When Pd4Au3Al (No. 139) is calculated with hybrid DFT (HSE06), the volume of the unit cell (Z = 2) is 251.3 Å³ and the volume per atom is 15.71 Å³.

When Ta5Nb3Pt2 (No. 38) is calculated with PET-MAD-S 1.6 (machine-learned potential), the volume of the unit cell is 348.3 Å³, the number of formula units Z is 2 and the volume per atom is 17.41 Å³.

We ran DFT (r2SCAN) on Ga2PAs (No. 31) and found that its volume of the unit cell is 171.6 Å³ and its number of formula units Z is 2.

When paraelectric lithium metaniobate is calculated with DFT (r2SCAN), the volume of the unit cell (hexagonal axes, Z = 6) is 318.6 Å³ and the volume per atom is 10.62 Å³.